Calculated properties

r2SCAN+rVV10 run on monoclinic CsLiPbCl4 (P2_1/m, No. 11) finished: computed smallest direct gap = 4.45 eV, computed SOC-corrected band gap = 3.71 eV
HSE06 run on rhombohedral Li2SrPuO6 (R-3, No. 148) finished: computed smallest direct gap = 2.49 eV, computed SOC-corrected band gap = 2.07 eV, computed smallest same-k valence-to-conduction gap with SOC = 2.11 eV
r2SCAN run on cubic MgZn4Sn (F-43m, No. 216) finished: Zn–Zn nearest-neighbor distance = 2.62 angstrom, NN Mg–Zn separation = 3.10 angstrom, NN Zn–Sn separation = 3.10 angstrom
r2SCAN+rVV10 run on orthorhombic SrInAs (Pnma, No. 62) finished: per cent change in a-axis length for a unit-cell volume change of 1 per cent = 0.41, Δb/b (%) per 1% ΔV/V = 0.25, Δc/c (%) per 1% ΔV/V = 0.34